- SnCaS3 [Pnma, no. 62]: DFT (r2SCAN) stiffness matrix element C44 29.7 GPa, stiffness matrix element C55 25.5 GPa, stiffness matrix element C66 41.7 GPa
- Cs3B12H12I [R-3m, no. 166]: DFT (r2SCAN) stiffness matrix element C11 22.6 GPa, stiffness matrix element C12 7.4 GPa, stiffness matrix element C13 9.3 GPa, stiffness matrix element C33 18.6 GPa, stiffness matrix element C44 10.7 GPa, stiffness matrix element C14 1.5 GPa
- C3H10Br3NSn [P21, no. 4]: r²SCAN+rVV10 stiffness matrix element C11 18.7 GPa, stiffness matrix element C12 5.8 GPa, stiffness matrix element C13 9.2 GPa, stiffness matrix element C22 18.0 GPa, stiffness matrix element C23 7.4 GPa, stiffness matrix element C33 16.4 GPa
- In2MgSr [Pnma, no. 62]: DFT (r2SCAN) stiffness matrix element C44 30.7 GPa, stiffness matrix element C55 22.5 GPa, stiffness matrix element C66 34.1 GPa
- PtCoFe2N [P4/mmm, no. 123]: DFT (r2SCAN) stiffness matrix element C11 354 GPa, stiffness matrix element C12 140 GPa, stiffness matrix element C13 130 GPa, stiffness matrix element C33 423 GPa, stiffness matrix element C44 88.5 GPa, stiffness matrix element C66 61.8 GPa
- PtGeTe [P213, no. 198]: DFT (r2SCAN) stiffness matrix element C11 249 GPa, stiffness matrix element C12 57.3 GPa, stiffness matrix element C44 62.4 GPa
- rock-salt strontium monosulfide: r²SCAN+rVV10 stiffness matrix element C11 126 GPa, stiffness matrix element C12 18.4 GPa, stiffness matrix element C44 27.4 GPa
- LiBC4O8 [Pnma]: DFT (r2SCAN) stiffness matrix element C44 11.9 GPa, stiffness matrix element C55 19.1 GPa, stiffness matrix element C66 10.0 GPa
- Rh9MnTi2 [P4/mmm, no. 123]: DFT (r2SCAN) stiffness matrix element C11 356 GPa, stiffness matrix element C12 181 GPa, stiffness matrix element C13 182 GPa, stiffness matrix element C33 356 GPa, stiffness matrix element C44 170 GPa, stiffness matrix element C66 172 GPa
- AlPtCa [Pbcm, no. 57]: DFT (r2SCAN) stiffness matrix element C11 102 GPa, stiffness matrix element C12 68.3 GPa, stiffness matrix element C13 36.9 GPa, stiffness matrix element C22 136 GPa, stiffness matrix element C23 78.3 GPa, stiffness matrix element C33 134 GPa
- Ag5BiS5 [C2/m]: DFT (r2SCAN) stiffness matrix element C44 14.2 GPa, stiffness matrix element C55 18.8 GPa, stiffness matrix element C66 15.3 GPa, stiffness matrix element C15 0.8 GPa, stiffness matrix element C25 4.6 GPa, stiffness matrix element C35 11.5 GPa
- Ag2CeK2Se4 [C2/m, no. 12]: r²SCAN+rVV10 stiffness matrix element C44 12.5 GPa, stiffness matrix element C55 17.6 GPa, stiffness matrix element C66 20.9 GPa, stiffness matrix element C15 0.5 GPa, stiffness matrix element C25 -0.8 GPa, stiffness matrix element C35 -0.6 GPa
- SnAg2SrSeS3 [P1, no. 1]: r²SCAN+rVV10 stiffness matrix element C24 -5.2 GPa, stiffness matrix element C25 3.5 GPa, stiffness matrix element C26 -3.9 GPa, stiffness matrix element C34 -7.9 GPa, stiffness matrix element C35 8.0 GPa, stiffness matrix element C36 -3.9 GPa
- Ni2CoSc3 [P4/mmm, no. 123]: DFT (r2SCAN) stiffness matrix element C11 190 GPa, stiffness matrix element C12 79.0 GPa, stiffness matrix element C13 66.9 GPa, stiffness matrix element C33 190 GPa, stiffness matrix element C44 53.8 GPa, stiffness matrix element C66 59.4 GPa
- Cr2MnAg2Se6 [C2/m, no. 12]: DFT (r2SCAN) stiffness matrix element C44 4.3 GPa, stiffness matrix element C55 7.0 GPa, stiffness matrix element C66 37.2 GPa, stiffness matrix element C15 12.2 GPa, stiffness matrix element C25 9.6 GPa, stiffness matrix element C35 22.3 GPa
- LaSr5Te6 [C2/m, no. 12]: r²SCAN+rVV10 stiffness matrix element C44 35.4 GPa, stiffness matrix element C55 35.1 GPa, stiffness matrix element C66 25.5 GPa, stiffness matrix element C15 -13.6 GPa, stiffness matrix element C25 13.9 GPa, stiffness matrix element C35 0.1 GPa
- Ag2AsPSe4 [P1, no. 1]: r²SCAN+rVV10 stiffness matrix element C24 4.5 GPa, stiffness matrix element C25 2.8 GPa, stiffness matrix element C26 -1.7 GPa, stiffness matrix element C34 0.0 GPa, stiffness matrix element C35 -0.3 GPa, stiffness matrix element C36 -4.2 GPa
- Sn2CuTeS3 [R-3m, no. 166]: r²SCAN+rVV10 stiffness matrix element C11 123 GPa, stiffness matrix element C12 46.7 GPa, stiffness matrix element C13 26.7 GPa, stiffness matrix element C33 49.3 GPa, stiffness matrix element C44 11.1 GPa, stiffness matrix element C14 -0.4 GPa
- VCoRu2 [P4/mmm]: DFT (r2SCAN) stiffness matrix element C11 369 GPa, stiffness matrix element C12 190 GPa, stiffness matrix element C13 221 GPa, stiffness matrix element C33 363 GPa, stiffness matrix element C44 184 GPa, stiffness matrix element C66 185 GPa
- RhCoSrAs2 [I-4m2, no. 119]: DFT (r2SCAN) stiffness matrix element C11 151 GPa, stiffness matrix element C12 36.4 GPa, stiffness matrix element C13 54.6 GPa, stiffness matrix element C33 83.5 GPa, stiffness matrix element C44 31.3 GPa, stiffness matrix element C66 40.1 GPa
- In4Rh3 [R-3m, no. 166]: DFT (r2SCAN) stiffness matrix element C11 221 GPa, stiffness matrix element C12 107 GPa, stiffness matrix element C13 92.4 GPa, stiffness matrix element C33 218 GPa, stiffness matrix element C44 48.4 GPa, stiffness matrix element C14 -4.5 GPa
- Pt7TaSr2P3 [I-4m2, no. 119]: DFT (r2SCAN) stiffness matrix element C11 207 GPa, stiffness matrix element C12 119 GPa, stiffness matrix element C13 128 GPa, stiffness matrix element C33 238 GPa, stiffness matrix element C44 71.2 GPa, stiffness matrix element C66 16.0 GPa
- CsReF6 [R-3]: DFT (r2SCAN) stiffness matrix element C11 28.8 GPa, stiffness matrix element C12 9.3 GPa, stiffness matrix element C13 5.1 GPa, stiffness matrix element C33 32.2 GPa, stiffness matrix element C44 2.5 GPa, stiffness matrix element C14 -0.4 GPa
- VTiO4 [C2/m, no. 12]: r²SCAN+U stiffness matrix element C11 274 GPa, stiffness matrix element C12 111 GPa, stiffness matrix element C13 136 GPa, stiffness matrix element C22 314 GPa, stiffness matrix element C23 109 GPa, stiffness matrix element C33 301 GPa